Computed values

We ran r2SCAN+SOC on holes in coesite (SiO2) and found that its peak τ-scaled power factor σS²/τ at 300 K is 10 ×10¹⁰ W/(m K² s), its peak τ-scaled power factor σS²/τ at 600 K is 19 ×10¹⁰ W/(m K² s) and its peak τ-scaled power factor σS²/τ at 900 K is 22 ×10¹⁰ W/(m K² s).

When holes in 3R-CaSi2 is calculated with r2SCAN+SOC (remark: The undoped crystal's own electrons and holes change the coefficient by 10 μV/K or more up to 10²⁰ per cm³ at 300 K, up to 10²¹ at 600 K and up to 10²¹ at 900 K, and the second set's often at heavier doping and lower temperature too. Those values, of which some even have their sign reversed, hang on the overlap, and on giving electrons and holes the same relaxation time. r2SCAN can close a real gap), the peak τ-scaled power factor σS²/τ at 300 K is 0.43 ×10¹⁰ W/(m K² s) and the peak τ-scaled power factor σS²/τ at 600 K is 0.32 ×10¹⁰ W/(m K² s).

We ran r2SCAN+SOC on holes in InTaO4 (space group Cmmm) and found that its peak τ-scaled power factor σS²/τ at 300 K is 5.6 ×10¹⁰ W/(m K² s), its peak τ-scaled power factor σS²/τ at 600 K is 21 ×10¹⁰ W/(m K² s) and its peak τ-scaled power factor σS²/τ at 900 K is 43 ×10¹⁰ W/(m K² s).

We ran HSE06+SOC on electrons in monoclinic RbGaH2AsO4F3 (space group C2/c, no. 15) and found that its peak τ-scaled power factor σS²/τ at 300 K is 3.0 ×10¹⁰ W/(m K² s), its peak τ-scaled power factor σS²/τ at 600 K is 8.3 ×10¹⁰ W/(m K² s) and its peak τ-scaled power factor σS²/τ at 900 K is 15 ×10¹⁰ W/(m K² s).

When electrons in orthorhombic MgSnAsP (space group I2_12_12_1, no. 24) is calculated with HSE06+SOC, the peak thermoelectric power factor per relaxation time at 300 K for a thermopower magnitude of 100 μV/K or more is 1.4 ×10¹⁰ W/(m K² s).

We ran r2SCAN+SOC on electrons in rhombohedral Ge2TeSe (space group R-3m, no. 166) (remark: The undoped crystal's own electrons and holes change the coefficient by 10 μV/K or more up to 10¹⁸ per cm³ at 300 K, up to 10¹⁹ at 600 K and up to 10²⁰ at 900 K, and the second set's often at heavier doping and lower temperature too. Those values, of which some even have their sign reversed, hang on the gap, and on giving electrons and holes the same relaxation time. r2SCAN usually makes a gap too narrow. HSE06 gives these bands a gap of 0.44 eV) and found that its peak thermoelectric power factor per relaxation time at 300 K for a thermopower magnitude of 100 μV/K or more is 100 ×10¹⁰ W/(m K² s).

We ran hybrid DFT (HSE06) on holes in In7Te10 (space group R32) and found that its peak τ-scaled power factor σS²/τ at 300 K is 6.6 ×10¹⁰ W/(m K² s), its peak τ-scaled power factor σS²/τ at 600 K is 6.0 ×10¹⁰ W/(m K² s) and its peak τ-scaled power factor σS²/τ at 900 K is 5.7 ×10¹⁰ W/(m K² s).

We ran HSE06+SOC on electrons in rhombohedral AgTaWO6 (space group R3, no. 146) and found that its peak τ-scaled power factor σS²/τ at 300 K is 30 ×10¹⁰ W/(m K² s), its peak τ-scaled power factor σS²/τ at 600 K is 68 ×10¹⁰ W/(m K² s) and its peak τ-scaled power factor σS²/τ at 900 K is 100 ×10¹⁰ W/(m K² s).

When holes in olivine-type Mg2SiS4 (space group Pnma, no. 62) is calculated with r2SCAN+SOC, the peak τ-scaled power factor σS²/τ at 300 K is 4.2 ×10¹⁰ W/(m K² s), the peak τ-scaled power factor σS²/τ at 600 K is 12 ×10¹⁰ W/(m K² s) and the peak τ-scaled power factor σS²/τ at 900 K is 19 ×10¹⁰ W/(m K² s).

We ran HSE06+SOC on electrons in triclinic AgBSe2 (space group P-1, no. 2) and found that its peak τ-scaled power factor σS²/τ at 300 K is 4.4 ×10¹⁰ W/(m K² s), its peak τ-scaled power factor σS²/τ at 600 K is 14 ×10¹⁰ W/(m K² s) and its peak τ-scaled power factor σS²/τ at 900 K is 23 ×10¹⁰ W/(m K² s).

When holes in monoclinic SrHfSiO5 (space group C2/c, no. 15) is calculated with HSE06+SOC, the peak τ-scaled power factor σS²/τ at 300 K is 29 ×10¹⁰ W/(m K² s), the peak τ-scaled power factor σS²/τ at 600 K is 35 ×10¹⁰ W/(m K² s) and the peak τ-scaled power factor σS²/τ at 900 K is 37 ×10¹⁰ W/(m K² s).

When electrons in rock-salt ErSb (space group Fm-3m) is calculated with hybrid DFT (HSE06), the peak τ-scaled power factor σS²/τ at 300 K is 1.0 ×10¹⁰ W/(m K² s), the peak τ-scaled power factor σS²/τ at 600 K is 4.0 ×10¹⁰ W/(m K² s) and the peak τ-scaled power factor σS²/τ at 900 K is 8.9 ×10¹⁰ W/(m K² s).

When holes in tetragonal BaCuTeF (space group P4/nmm, no. 129) is calculated with HSE06+SOC, the peak thermoelectric power factor per relaxation time at 600 K for a thermopower magnitude of 100 μV/K or more is 11 ×10¹⁰ W/(m K² s) and the peak thermoelectric power factor per relaxation time at 900 K for a thermopower magnitude of 100 μV/K or more is 23 ×10¹⁰ W/(m K² s).

We ran r2SCAN+SOC on holes in triclinic Cs2PSe5 (space group P-1, no. 2) and found that its peak τ-scaled power factor σS²/τ at 300 K is 5.2 ×10¹⁰ W/(m K² s), its peak τ-scaled power factor σS²/τ at 600 K is 5.8 ×10¹⁰ W/(m K² s) and its peak τ-scaled power factor σS²/τ at 900 K is 6.3 ×10¹⁰ W/(m K² s).

We ran HSE06+SOC on electrons in Li5AlS4 (space group P21/m) and found that its peak τ-scaled power factor σS²/τ at 300 K is 8.3 ×10¹⁰ W/(m K² s), its peak τ-scaled power factor σS²/τ at 600 K is 23 ×10¹⁰ W/(m K² s) and its peak τ-scaled power factor σS²/τ at 900 K is 41 ×10¹⁰ W/(m K² s).

We ran HSE06+SOC on holes in chalcopyrite LiInTe2 (space group I-42d) and found that its peak τ-scaled power factor σS²/τ at 300 K is 6.5 ×10¹⁰ W/(m K² s), its peak τ-scaled power factor σS²/τ at 600 K is 19 ×10¹⁰ W/(m K² s) and its peak τ-scaled power factor σS²/τ at 900 K is 35 ×10¹⁰ W/(m K² s).

When electrons in orthorhombic NaMgH3 (space group Pnma, no. 62) is calculated with HSE06+SOC, the peak thermoelectric power factor per relaxation time at 300 K for a thermopower magnitude of 100 μV/K or more is 5.1 ×10¹⁰ W/(m K² s).

We ran r2SCAN+SOC on electrons in Cu2HgSnTeS3 (space group Cm) (remark: The undoped crystal's own electrons and holes change the coefficient by 10 μV/K or more up to 10¹⁸ per cm³ at 300 K, up to 10¹⁹ at 600 K and up to 10²⁰ at 900 K, and the second set's often at heavier doping and lower temperature too. Those values hang on the gap, and on giving electrons and holes the same relaxation time. r2SCAN usually makes a gap too narrow. HSE06 gives these bands a gap of 0.51 eV) and found that its peak τ-scaled power factor σS²/τ at 300 K is 2.2 ×10¹⁰ W/(m K² s), its peak τ-scaled power factor σS²/τ at 600 K is 8.2 ×10¹⁰ W/(m K² s) and its peak τ-scaled power factor σS²/τ at 900 K is 18 ×10¹⁰ W/(m K² s).

We ran r2SCAN+SOC on electrons in ScI3 (space group R-3) and found that its peak τ-scaled power factor σS²/τ at 300 K is 18 ×10¹⁰ W/(m K² s), its peak τ-scaled power factor σS²/τ at 600 K is 22 ×10¹⁰ W/(m K² s) and its peak τ-scaled power factor σS²/τ at 900 K is 20 ×10¹⁰ W/(m K² s).

When electrons in orthorhombic BeGeN2 (space group Pna2_1, no. 33) is calculated with HSE06+SOC, the peak τ-scaled power factor σS²/τ at 300 K is 2.5 ×10¹⁰ W/(m K² s), the peak τ-scaled power factor σS²/τ at 600 K is 7.3 ×10¹⁰ W/(m K² s) and the peak τ-scaled power factor σS²/τ at 900 K is 22 ×10¹⁰ W/(m K² s).

When holes in rhombohedral Ag3WO3F3 (space group R3, no. 146) is calculated with HSE06+SOC, the peak τ-scaled power factor σS²/τ at 300 K is 15 ×10¹⁰ W/(m K² s), the peak τ-scaled power factor σS²/τ at 600 K is 24 ×10¹⁰ W/(m K² s) and the peak τ-scaled power factor σS²/τ at 900 K is 24 ×10¹⁰ W/(m K² s).

When electrons in Lu2Ge2O7 (space group C2/m) is calculated with HSE06+SOC, the peak τ-scaled power factor σS²/τ at 300 K is 2.6 ×10¹⁰ W/(m K² s), the peak τ-scaled power factor σS²/τ at 600 K is 7.4 ×10¹⁰ W/(m K² s) and the peak τ-scaled power factor σS²/τ at 900 K is 13 ×10¹⁰ W/(m K² s).

We ran HSE06+SOC on electrons in monoclinic CaAlH5 (space group P2_1/c, no. 14) and found that its peak τ-scaled power factor σS²/τ at 600 K is 10 ×10¹⁰ W/(m K² s) and its peak τ-scaled power factor σS²/τ at 900 K is 15 ×10¹⁰ W/(m K² s).

When electrons in Sn2OF2 (space group C2/m) is calculated with HSE06+SOC, the peak thermoelectric power factor per relaxation time at 300 K for a thermopower magnitude of 100 μV/K or more is 6.9 ×10¹⁰ W/(m K² s).

We ran r2SCAN+SOC on electrons in orthorhombic LiGaO2 (space group Pna2_1, no. 33) and found that its peak τ-scaled power factor σS²/τ at 300 K is 2.7 ×10¹⁰ W/(m K² s), its peak τ-scaled power factor σS²/τ at 600 K is 7.4 ×10¹⁰ W/(m K² s) and its peak τ-scaled power factor σS²/τ at 900 K is 13 ×10¹⁰ W/(m K² s).

When holes in monoclinic La2Ti2SiO9 (space group C2/m, no. 12) is calculated with HSE06+SOC, the peak τ-scaled power factor σS²/τ at 300 K is 8.5 ×10¹⁰ W/(m K² s), the peak τ-scaled power factor σS²/τ at 600 K is 12 ×10¹⁰ W/(m K² s) and the peak τ-scaled power factor σS²/τ at 900 K is 14 ×10¹⁰ W/(m K² s).

We ran r2SCAN+SOC on electrons in orthorhombic SrCaTi2O6 (space group Pmc2_1, no. 26) and found that its peak τ-scaled power factor σS²/τ at 300 K is 27 ×10¹⁰ W/(m K² s), its peak τ-scaled power factor σS²/τ at 600 K is 65 ×10¹⁰ W/(m K² s) and its peak τ-scaled power factor σS²/τ at 900 K is 96 ×10¹⁰ W/(m K² s).

When electrons in triclinic PtS4F (space group P-1, no. 2) is calculated with r2SCAN+SOC, the peak τ-scaled power factor σS²/τ at 300 K is 11 ×10¹⁰ W/(m K² s), the peak τ-scaled power factor σS²/τ at 600 K is 21 ×10¹⁰ W/(m K² s) and the peak τ-scaled power factor σS²/τ at 900 K is 26 ×10¹⁰ W/(m K² s).

When holes in SrSm2Al2O7 (space group I4/mmm) is calculated with hybrid DFT (HSE06), the peak τ-scaled power factor σS²/τ at 300 K is 12 ×10¹⁰ W/(m K² s), the peak τ-scaled power factor σS²/τ at 600 K is 32 ×10¹⁰ W/(m K² s) and the peak τ-scaled power factor σS²/τ at 900 K is 48 ×10¹⁰ W/(m K² s).

We ran HSE06+SOC on holes in hexagonal SrNb4O11 (space group P6_322, no. 182) and found that its peak τ-scaled power factor σS²/τ at 300 K is 13 ×10¹⁰ W/(m K² s), its peak τ-scaled power factor σS²/τ at 600 K is 24 ×10¹⁰ W/(m K² s) and its peak τ-scaled power factor σS²/τ at 900 K is 26 ×10¹⁰ W/(m K² s).

When electrons in MgHg3Te4 (space group P-43m) is calculated with r2SCAN+SOC (remark: The undoped crystal's own electrons and holes change the coefficient by 10 μV/K or more up to 10¹⁸ per cm³ at 600 K and up to 10¹⁸ at 900 K, and the second set's often at heavier doping and lower temperature too. Those values hang on the gap, and on giving electrons and holes the same relaxation time. r2SCAN usually makes a gap too narrow. HSE06 gives these bands a gap of 0.48 eV), the peak thermoelectric power factor per relaxation time at 600 K for a thermopower magnitude of 100 μV/K or more is 1.8 ×10¹⁰ W/(m K² s) and the peak thermoelectric power factor per relaxation time at 900 K for a thermopower magnitude of 100 μV/K or more is 3.9 ×10¹⁰ W/(m K² s).

When electrons in monoclinic Ca5ZnO6 (space group C2/m, no. 12) is calculated with r2SCAN+SOC, the peak τ-scaled power factor σS²/τ at 300 K is 4.3 ×10¹⁰ W/(m K² s), the peak τ-scaled power factor σS²/τ at 600 K is 16 ×10¹⁰ W/(m K² s) and the peak τ-scaled power factor σS²/τ at 900 K is 33 ×10¹⁰ W/(m K² s).